DFT results

At the r2SCAN meta-GGA level, orthorhombic strontium lead gold oxide (SrPb2AuO6) [Cmmm] shows a mass density of 8.63 g/cm^3, an energy above the lowest-energy combination of other phases of 30 meV per atom, an E_coh of 4.10 eV per atom and a DOS at E_F of 0.14 per eV per atom. Experiment gives CdIn2O4 (spinel, Fd-3m) a density of 6.92 g/cm³ (powder). At the r2SCAN meta-GGA level, orthorhombic cadmium indium oxide (CdIn2O4) [Imma] shows a mass density of 6.98 g/cm^3, an energy above the lowest-energy combination of other phases of 74 meV per atom and an E_coh of 4.09 eV per atom. According to GGA-PBEsol, YCoSi3 [I4mm] has a mass density of 5.05 g/cm^3 and a DOS at E_F of 0.32 per eV per atom. According to r2SCAN+rVV10, GeP2S [Pmn21] has a mass density of 3.26 g/cm^3, an energy above the lowest-energy combination of other phases of 63 meV per atom and an E_coh of 3.67 eV per atom. At the r2SCAN meta-GGA level, triclinic Sc4S6O23 [P1] shows a mass density of 2.47 g/cm^3, an energy above the lowest-energy combination of other phases of 35 meV per atom and an E_coh of 5.22 eV per atom. At the r2SCAN meta-GGA level, tetragonal rhenium ruthenium aluminum silicide (Re5RuAlSi3) [P4mm] shows a mass density of 14.22 g/cm^3, an E_coh of 6.49 eV per atom and a DOS at E_F of 0.436 per eV per atom. According to r2SCAN meta-GGA, hexagonal actinium magnesium nitride (AcMg3N3) [P63/mmc] has a mass density of 5.40 g/cm^3, an energy above the lowest-energy combination of other phases of 114 meV per atom and an E_coh of 4.20 eV per atom. At the optB86b-vdW level, rhombohedral potassium indium bromide (KInBr3) [R-3] shows a mass density of 3.63 g/cm^3. According to r2SCAN meta-GGA, cubic Ti2WAu intermetallic [Fm-3m] has a mass density of 12.31 g/cm^3, an energy above the lowest-energy combination of other phases of 138 meV per atom, an E_coh of 5.36 eV per atom and a DOS at E_F of 0.97 per eV per atom. At the r2SCAN meta-GGA level, LaScGe [I4/mmm] shows a mass density of 5.45 g/cm^3, an energy above the lowest-energy combination of other phases of -39 meV per atom and a DOS at E_F of 0.51 per eV per atom. According to r2SCAN+rVV10, monoclinic lithium niobium nitride (LiNbN2) [P2/c] has a mass density of 5.10 g/cm^3, an energy above the lowest-energy combination of other phases of 31 meV per atom and an E_coh of 5.64 eV per atom. In the lab, PtSc (Pm-3m) shows a = 3.268 Å (CsCl type). According to GGA-PBEsol, B2 PtSc has a mass density of 11.51 g/cm^3, an average nearest-neighbor distance of 2.823 Å, an a of 3.260 Å and a Pt-site bond length averaged over the 8 nearest neighbours of 2.823 Å. At the r2SCAN meta-GGA level, trigonal tantalum manganese carbide (Ta3Mn3C) [P-31m] shows a mass density of 11.02 g/cm^3, an energy above the lowest-energy combination of other phases of 243 meV per atom, an E_coh of 5.98 eV per atom and a DOS at E_F of 0.57 per eV per atom. According to GGA-PBEsol, orthorhombic RhSn intermetallic [Pnma] has a mass density of 10.04 g/cm^3 and a DOS at E_F of 0.45 per eV per atom. In experiments on Cu2GeSe3 (tetragonal), the density is 5.57 g/cm³ (300 K). According to r2SCAN meta-GGA, Cu2GeSe3 [P3] has a mass density of 5.53 g/cm^3, an energy above the lowest-energy combination of other phases of 93 meV per atom, an E_coh of 3.42 eV per atom and a DOS at E_F of 0.47 per eV per atom. At the r2SCAN meta-GGA level, antiperovskite Ba3SnO [Pm-3m] shows a mass density of 5.55 g/cm^3, an energy above the lowest-energy combination of other phases of -58 meV per atom, an E_coh of 4.07 eV per atom and a DOS at E_F of 0.02 per eV per atom. According to r2SCAN meta-GGA, orthorhombic YScAu intermetallic [Pnma] has a mass density of 7.70 g/cm^3, an energy above the lowest-energy combination of other phases of -22 meV per atom, an E_coh of 4.59 eV per atom and a DOS at E_F of 0.61 per eV per atom. According to r2SCAN meta-GGA, rhombohedral indium gallium telluride (InGaTe2) [R3m] has a mass density of 5.27 g/cm^3, an energy above the lowest-energy combination of other phases of 25 meV per atom and an E_coh of 2.88 eV per atom. At the r2SCAN meta-GGA level, tetragonal Mn5AuSn2 intermetallic [P4/mmm] shows a mass density of 8.51 g/cm^3, an energy above the lowest-energy combination of other phases of 63 meV per atom, an E_coh of 3.37 eV per atom and a DOS at E_F of 0.44 per eV per atom. At the GGA-PBE level, LaZn3 [Cmcm] shows a mass density of 6.77 g/cm^3. At the GGA-PBE level, hexagonal lanthanum iridium germanide (LaIrGe) [P-6m2] shows a mass density of 9.84 g/cm^3, an energy above the lowest-energy combination of other phases of 56 meV per atom, an E_coh of 5.88 eV per atom and a DOS at E_F of 1.11 per eV per atom. According to r2SCAN meta-GGA, hexagonal gadolinium zinc phosphide (GdZn3P3) [P63/mmc] has a mass density of 5.43 g/cm^3, an energy above the lowest-energy combination of other phases of -27 meV per atom and an E_coh of 3.39 eV per atom. At the r2SCAN+rVV10 level, K2VF7 [Imm2] shows a mass density of 2.59 g/cm^3 and an E_coh of 4.32 eV per atom. At the GGA-PBEsol level, tetragonal CdLiPS4 [I-4] shows a mass density of 2.881 g/cm^3, an average nearest-neighbor distance of 2.170 Å, an a of 5.927 Å, a unit-cell parameter c of 9.140 Å and a Cd-site bond length averaged over the 4 nearest neighbours of 2.526 Å.